Simulation summary

crystal & space group & case & method & remark & result \\
\hline
PtZnMgO$_{4}$ & Imma & conduction electrons & r²SCAN + SOC & - & maximum power factor divided by relaxation time at 300 K with a Seebeck coefficient magnitude of at least 100 μV/K 11 ×10¹⁰ W/(m K² s) \\
Ba4Zr3S10 & I4/mmm & holes & r²SCAN + SOC & The undoped crystal's own electrons and holes change the coefficient by 10 μV/K or more up to 10¹⁸ per cm³ at 600 K and up to 10¹⁹ at 900 K, and the second set's often at heavier doping and lower temperature too. Those values, of which some even have their sign reversed, hang on the gap, and on giving electrons and holes the same relaxation time. r2SCAN usually makes a gap too narrow. HSE06 gives these bands a gap of 1.18 eV & peak thermoelectric power factor per relaxation time at 300 K 15 ×10¹⁰ W/(m K² s); peak thermoelectric power factor per relaxation time at 600 K 28 ×10¹⁰ W/(m K² s); peak thermoelectric power factor per relaxation time at 900 K 41 ×10¹⁰ W/(m K² s) \\